## X1-Lu₂O₅Si
r²SCAN results
Cv (T = 50 K): 24.0 J/(mol K)
Cv (T = 100 K): 61.6 J/(mol K)
Cv (T = 200 K): 113.6 J/(mol K)
Cv (T = 298 K): 144.0 J/(mol K)
Cv (T = 600 K): 180.0 J/(mol K)
Cv (T = 1000 K): 192.0 J/(mol K)

## S₆V₅ (P-31c)
r²SCAN results
Cv (T = 50 K): 32 J/(mol K)
Cv (T = 100 K): 114 J/(mol K)
Cv (T = 200 K): 210 J/(mol K)
Cv (T = 298 K): 242 J/(mol K)
Cv (T = 600 K): 266 J/(mol K)
Cv (T = 1000 K): 272 J/(mol K)

## K₂Ni₃S₄ (Fddd)
r²SCAN results
Cv (T = 50 K): 57.6 J/(mol K)
Cv (T = 100 K): 120.6 J/(mol K)
Cv (T = 200 K): 182.7 J/(mol K)
Cv (T = 298 K): 203.4 J/(mol K)
Cv (T = 600 K): 218.7 J/(mol K)
Cv (T = 1000 K): 222.3 J/(mol K)

## Al₂BaZn₂ (I4/mmm)
r²SCAN results
Cv (T = 50 K): 43.0 J/(mol K)
Cv (T = 100 K): 86.0 J/(mol K)
Cv (T = 200 K): 112.5 J/(mol K)
Cv (T = 298 K): 119.0 J/(mol K)
Cv (T = 600 K): 123.0 J/(mol K)
Cv (T = 1000 K): 124.0 J/(mol K)

## SmSF (P4/nmm)
r²SCAN results
Cv (T = 50 K): 13.5 J/(mol K)
Cv (T = 100 K): 37.2 J/(mol K)
Cv (T = 200 K): 60.6 J/(mol K)
Cv (T = 298 K): 67.8 J/(mol K)
Cv (T = 600 K): 72.9 J/(mol K)
Cv (T = 1000 K): 74.1 J/(mol K)

## Ba₃O₄P₂Se₄ (P-1)
r²SCAN results
Cv (T = 50 K): 110 J/(mol K)
Cv (T = 100 K): 181 J/(mol K)
Cv (T = 200 K): 238 J/(mol K)
Cv (T = 298 K): 268 J/(mol K)
Cv (T = 600 K): 303 J/(mol K)
Cv (T = 1000 K): 316 J/(mol K)

## CoGeTe₃ (R-3)
r²SCAN+rVV10 results
Cv (T = 50 K): 44.5 J/(mol K)
Cv (T = 100 K): 85.0 J/(mol K)
Cv (T = 200 K): 111.5 J/(mol K)
Cv (T = 298 K): 118.5 J/(mol K)
Cv (T = 600 K): 123.0 J/(mol K)
Cv (T = 1000 K): 124.0 J/(mol K)

## K2PdF6 (P-3m1)
r²SCAN results
Cv (T = 50 K): 54.9 J/(mol K)
Cv (T = 100 K): 111.6 J/(mol K)
Cv (T = 200 K): 166.5 J/(mol K)
Cv (T = 298 K): 190.8 J/(mol K)
Cv (T = 600 K): 214.2 J/(mol K)
Cv (T = 1000 K): 220.5 J/(mol K)

## Ge₃S₁₂Sm₄ (R3c)
r²SCAN results
Cv (T = 50 K): 124 J/(mol K)
Cv (T = 100 K): 256 J/(mol K)
Cv (T = 200 K): 384 J/(mol K)
Cv (T = 298 K): 428 J/(mol K)
Cv (T = 600 K): 462 J/(mol K)
Cv (T = 1000 K): 469 J/(mol K)

## Bi₂HgRb₄ (R-3m)
r²SCAN+rVV10 results
Cv (T = 50 K): 135.8 J/(mol K)
Cv (T = 100 K): 162.4 J/(mol K)
Cv (T = 200 K): 171.5 J/(mol K)
Cv (T = 298 K): 172.9 J/(mol K)
Cv (T = 600 K): 174.3 J/(mol K)
Cv (T = 1000 K): 174.3 J/(mol K)

## FeMo₃S₄ (P-1)
r²SCAN results
Cv (T = 50 K): 27.2 J/(mol K)
Cv (T = 100 K): 83.2 J/(mol K)
Cv (T = 200 K): 151.2 J/(mol K)
Cv (T = 298 K): 175.2 J/(mol K)
Cv (T = 600 K): 192.8 J/(mol K)
Cv (T = 1000 K): 196.8 J/(mol K)

## AuI (P4₂/ncm)
r²SCAN+rVV10 results
Cv (T = 50 K): 33.2 J/(mol K)
Cv (T = 100 K): 43.4 J/(mol K)
Cv (T = 200 K): 48.0 J/(mol K)
Cv (T = 298 K): 49.0 J/(mol K)
Cv (T = 600 K): 49.6 J/(mol K)
Cv (T = 1000 K): 49.8 J/(mol K)
lab value: heat capacity = 12.39 cal/(mol K) (298 K)

## O₁₂P₄RbSm (C2/c)
r²SCAN results
Cv (T = 50 K): 59 J/(mol K)
Cv (T = 100 K): 131 J/(mol K)
Cv (T = 200 K): 229 J/(mol K)
Cv (T = 298 K): 290 J/(mol K)
Cv (T = 600 K): 383 J/(mol K)
Cv (T = 1000 K): 421 J/(mol K)

## LiLa2HO3 (Immm)
r²SCAN results
Cv (T = 50 K): 24.5 J/(mol K)
Cv (T = 100 K): 62.3 J/(mol K)
Cv (T = 200 K): 108.5 J/(mol K)
Cv (T = 298 K): 130.9 J/(mol K)
Cv (T = 600 K): 158.2 J/(mol K)
Cv (T = 1000 K): 168.0 J/(mol K)

## AsCrMnO₆ (P4₂nm)
r²SCAN+U results
Cv (T = 50 K): 7.2 J/(mol K)
Cv (T = 100 K): 39.6 J/(mol K)
Cv (T = 200 K): 108.0 J/(mol K)
Cv (T = 298 K): 152.1 J/(mol K)
Cv (T = 600 K): 200.7 J/(mol K)
Cv (T = 1000 K): 215.1 J/(mol K)

## rhombohedral BiFeO3 (R3c)
r²SCAN+U results
Cv (T = 50 K): 21.0 J/(mol K)
Cv (T = 100 K): 47.0 J/(mol K)
Cv (T = 200 K): 85.0 J/(mol K)
Cv (T = 298 K): 102.5 J/(mol K)
Cv (T = 600 K): 118.5 J/(mol K)
Cv (T = 1000 K): 122.5 J/(mol K)

## N₂O₆Zn (R-3)
r²SCAN results
Cv (T = 50 K): 31.5 J/(mol K)
Cv (T = 100 K): 75.6 J/(mol K)
Cv (T = 200 K): 114.3 J/(mol K)
Cv (T = 298 K): 137.7 J/(mol K)
Cv (T = 600 K): 183.6 J/(mol K)
Cv (T = 1000 K): 206.1 J/(mol K)

## hexagonal perovskite Ba₃Ir₂O₉Zn
r²SCAN results
Cv (T = 50 K): 75 J/(mol K)
Cv (T = 100 K): 164 J/(mol K)
Cv (T = 200 K): 266 J/(mol K)
Cv (T = 298 K): 312 J/(mol K)
Cv (T = 600 K): 356 J/(mol K)
Cv (T = 1000 K): 368 J/(mol K)

## CuGeNd₃S₇ (P6₃)
r²SCAN results
Cv (T = 50 K): 74 J/(mol K)
Cv (T = 100 K): 166 J/(mol K)
Cv (T = 200 K): 247 J/(mol K)
Cv (T = 298 K): 272 J/(mol K)
Cv (T = 600 K): 293 J/(mol K)
Cv (T = 1000 K): 296 J/(mol K)

## double perovskite Ca₂CrO₆Ta
r²SCAN+U results
Cv (T = 50 K): 21 J/(mol K)
Cv (T = 100 K): 74 J/(mol K)
Cv (T = 200 K): 152 J/(mol K)
Cv (T = 298 K): 192 J/(mol K)
Cv (T = 600 K): 232 J/(mol K)
Cv (T = 1000 K): 243 J/(mol K)

## ZnTi(BO3)2 (P21/c)
r²SCAN results
Cv (T = 50 K): 16 J/(mol K)
Cv (T = 100 K): 55 J/(mol K)
Cv (T = 200 K): 118 J/(mol K)
Cv (T = 298 K): 157 J/(mol K)
Cv (T = 600 K): 212 J/(mol K)
Cv (T = 1000 K): 233 J/(mol K)

## Ac₆O₁₂Os (R-3)
r²SCAN results
Cv (T = 50 K): 103 J/(mol K)
Cv (T = 100 K): 209 J/(mol K)
Cv (T = 200 K): 342 J/(mol K)
Cv (T = 298 K): 401 J/(mol K)
Cv (T = 600 K): 452 J/(mol K)
Cv (T = 1000 K): 466 J/(mol K)

## GaI₃Li (P2₁/m)
r²SCAN+rVV10 results
Cv (T = 50 K): 66.0 J/(mol K)
Cv (T = 100 K): 97.0 J/(mol K)
Cv (T = 200 K): 116.0 J/(mol K)
Cv (T = 298 K): 120.5 J/(mol K)
Cv (T = 600 K): 123.5 J/(mol K)
Cv (T = 1000 K): 124.5 J/(mol K)

## MoO₆ScSr₂ (P2₁/c)
r²SCAN+U results
Cv (T = 50 K): 36 J/(mol K)
Cv (T = 100 K): 93 J/(mol K)
Cv (T = 200 K): 166 J/(mol K)
Cv (T = 298 K): 201 J/(mol K)
Cv (T = 600 K): 235 J/(mol K)
Cv (T = 1000 K): 244 J/(mol K)